First-principles data

crystal & space group & system & theory & remark & result \\
\hline
Nb$_2$MoO$_7$ & I4mm & - & r2SCAN+rVV10 & - & volume per atom 13.0 Å³ per atom \\
AgHgPS$_4$ & Pc & - & DFT (r2SCAN) & signs depend on the cell's orientation & piezoelectric matrix element d$_{11}$ (strain-charge form) 10.2 pC/N; piezoelectric matrix element d$_{12}$ (strain-charge form) -1.7 pC/N; piezoelectric matrix element d$_{13}$ (strain-charge form) -7.8 pC/N; piezoelectric matrix element d$_{15}$ (strain-charge form) -10.2 pC/N; piezoelectric matrix element d$_{24}$ (strain-charge form) 9.0 pC/N; piezoelectric matrix element d$_{26}$ (strain-charge form) -14.1 pC/N \\
BaGa$_2$Sb$_2$O$_7$ & R32 & - & DFT (r2SCAN) & - & number of 5p electrons per barium atom in filled states 5.9; occupied Ba 5p band centre relative to the VBM -10.73 eV; number of 4s electrons per gallium atom in filled states 0.5; occupied Ga 4s band centre relative to the VBM -5.72 eV; number of 4p electrons per gallium atom in filled states 0.8; occupied Ga 4p band centre relative to the VBM -3.43 eV \\
Ti$_2$Pd$_2$Cu$_2$InGa & P$\bar{4}$m2 & - & DFT (r2SCAN) & - & optical reflectivity R at 450 nm 43 %; optical reflectivity R at 550 nm 39 %; optical reflectivity R at 633 nm 44 %; optical reflectivity R at 650 nm 45 % \\
CaMg$_2$N$_2$ & P$\bar{3}$m1 & Ca self-interstitial (Ca$_{i}$), in the growth that favours it most & r2SCAN with HSE06 band edges & further charges may be stable & E$_{form}$ at the VBM (q = +1) 3.94 eV; E$_{form}$ at the VBM (q = 0) 7.18 eV \\
CsUO$_3$Cl & P2$_1$/m & - & DFT (r2SCAN) & - & bulk modulus divided by modulus of rigidity 1.72; longitudinal sound velocity 2.86 km s⁻¹; shear-wave speed c$_s$ 1.64 km s⁻¹; average elastic wave velocity v$_m$ 1.82 km s⁻¹; θ$_D$ 190 K; minimum phonon thermal conductivity 0.42 W/m-K \\
MnGa & Pmma & (211) surface & DFT (r2SCAN) & - & vacuum work function 4.47 eV \\
Er(OH)$_2$Br & P2$_1$/m & - & hybrid DFT (HSE06) & 4f levels left out & calculated energy band gap 5.24 eV \\